Simulation summary

Task: estimate the PBEsol+D3(BJ) result for CsKCaH4 [I4mm].
Answer: unit cell volume 275.1 Å³ and number of atoms in the cell 14

Task: estimate the r²SCAN+U result for Cs$_{2}$MnF$_{5}$ [P4/mmm, tetragonal].
Answer: unit cell volume (Z = 1) 173.8 Å³

Q: What does MACE-MPA-0 (machine-learned potential) give for SrGe$_{2}$ [P6/mmm, hexagonal]?
A: The unit cell volume (Z = 1) is 80.00 Å³.

Task: estimate the r2SCAN meta-GGA result for Sr(NO2)2 [P1].
Answer: unit cell volume (7 atoms) 105.8 Å³

Task: estimate the rev-vdW-DF2 result for PbMoS$_{2}$Se$_{2}$ [Cm, monoclinic].
Answer: unit cell volume 273.9 Å³, number of formula units Z 2 and volume per atom 22.82 Å³

Q: What does revPBE give for 1T-SnSe2 [P-3m1] (remark: it relaxed far from the starting structure)?
A: The unit cell volume (3 atoms) is 121.1 Å³ and the volume per atom is 40.38 Å³.

Task: estimate the r²SCAN+D3(BJ)-ATM result for Sr3In4Al2 [C2/m].
Answer: unit cell volume (18 atoms) 516.1 Å³

Task: estimate the r2SCAN meta-GGA result for CaVH$_{4}$ [P4/mmm, tetragonal].
Answer: unit cell volume 55.50 Å³ and number of atoms in the cell 6

Task: estimate the r2SCAN meta-GGA result for TaMnFeSn [F$\bar{4}$3m, cubic].
Answer: unit cell volume 226.2 Å³ and number of formula units Z 4

Q: What does r2SCAN meta-GGA give for Cs$_{3}$LiBS$_{4}$ [P$\bar{1}$, triclinic]?
A: The unit cell volume (Z = 2) is 582.5 Å³.

Task: estimate the DFT (PBEsol) result for Na$_{3}$SF [Pm$\bar{3}$m, cubic].
Answer: unit cell volume (5 atoms) 85.08 Å³

Q: What does EAM (force field) give for Pt3Cu4Al [R3m]?
A: The unit cell volume (hexagonal axes, 24 atoms) is 329.7 Å³ and the volume per atom is 13.74 Å³.

Q: What does r²SCAN+U give for Cr$_{3}$Ge$_{5}$O$_{16}$ [Imm2, orthorhombic]?
A: The unit cell volume is 449.8 Å³, the number of atoms in the cell is 48 and the volume per atom is 9.370 Å³.

Q: What does r2SCAN meta-GGA give for Ba$_{3}$BiO$_{5}$ [C2/m, monoclinic]?
A: The unit cell volume is 709.6 Å³, the number of atoms in the cell is 36 and the volume per atom is 19.71 Å³.

Task: estimate the r2SCAN meta-GGA result for Hf$_{2}$TiNbN [P4/mmm, tetragonal].
Answer: unit cell volume 82.54 Å³ and number of atoms in the cell 5

Q: What does r²SCAN+U give for Bi$_{7}$Ni$_{3}$GaSiO$_{24}$ [P2/c, monoclinic]?
A: The unit cell volume is 865.4 Å³ and the number of atoms in the cell is 72.

Q: What does DFT (PBE) give for Cu$_{4}$SiCS$_{6}$ [C2, monoclinic]?
A: The unit cell volume is 440.4 Å³ and the number of atoms in the cell is 24.

Q: What does r²SCAN+rVV10 give for Sn$_{3}$Ge$_{19}$Si$_{4}$ [R3, rhombohedral]?
A: The unit cell volume (hexagonal axes) is 1817 Å³ and the number of atoms in the cell is 78.

Q: What does HSE06 hybrid DFT give for Cu$_{2}$GeSe$_{3}$ [Pnma, orthorhombic]?
A: The unit cell volume (24 atoms) is 541.4 Å³ and the volume per atom is 22.56 Å³.

Task: estimate the MS-B86bl result for NbC$_{2}$ [P6/mmm, hexagonal].
Answer: unit cell volume 27.25 Å³, number of atoms in the cell 3 and volume per atom 9.084 Å³

Q: What does r²SCAN+rVV10 give for Bi$_{31}$TcAs$_{16}$S$_{32}$ [Pm, monoclinic]?
A: The unit cell volume (80 atoms) is 2042 Å³ and the volume per atom is 25.53 Å³.

Q: What does MACE-MPA-0 (machine-learned potential) give for ordered Ga$_{0.375}$Al$_{0.625}$P$_{0.875}$As$_{0.125}$ [R3m, rhombohedral]?
A: The unit cell volume (hexagonal axes, 48 atoms) is 1013 Å³.

Task: estimate the PET-OMat-S (machine-learned potential) result for Ti4Ru5Ga [P4/mmm].
Answer: unit cell volume (10 atoms) 144.8 Å³

Task: estimate the r²SCAN+rVV10 result for Ge$_{9}$Se$_{16}$F$_{4}$ [I$\bar{4}$, tetragonal].
Answer: unit cell volume (Z = 2) 1449 Å³ and volume per atom 24.98 Å³